| Crystal | Symmetry | Method | Reflectance at 450 nm [%] | Reflectance at 550 nm [%] | Reflectance at 633 nm [%] | Reflectance at 650 nm [%] |
|---|---|---|---|---|---|---|
| Ge3AsTe4 | #44 | r2SCAN+rVV10 | 79 | 79 | 77 | 77 |
| BaLaPt2As2 | #164 | r²SCAN | 28 | 34 | 44 | 45 |
| Ni2RhCu | #123 | r²SCAN | 67 | 71 | 73 | 74 |
| La4Bi2TeSe | #10 | r2SCAN+rVV10 | 35 | 32 | 30 | 30 |
| AuSn3 | #121 | r²SCAN | 79 | 79 | 79 | 79 |
| Y2NiAg | #11 | r²SCAN | 52 | 57 | 58 | 58 |
| Ag3Zn3Al2 | #12 | r²SCAN | 73 | 71 | 69 | 69 |
| RhPtBi4 | #14 | r2SCAN+rVV10 | 64 | 65 | 64 | 63 |
| CuHfSnS4 | #74 | r²SCAN | 28 | 28 | 35 | 35 |
| Ta2WMo2Si3 | Ibam | r²SCAN | 54 | 54 | 56 | 57 |
| TaNb9 | #123 | r²SCAN | 57 | 52 | 53 | 54 |
| VRh5Zn2 | #139 | r²SCAN | 72 | 70 | 69 | 70 |
| Nd3AlC | #221 | r²SCAN | 52 | 50 | 49 | 48 |
| Sr2AgZn | #11 | r²SCAN | 58 | 68 | 69 | 69 |
| BaCu4S4 | #87 | r²SCAN | 16 | 13 | 6 | 6 |
| Sc6Te3SeS2 | C2/m | r²SCAN | 24 | 37 | 45 | 45 |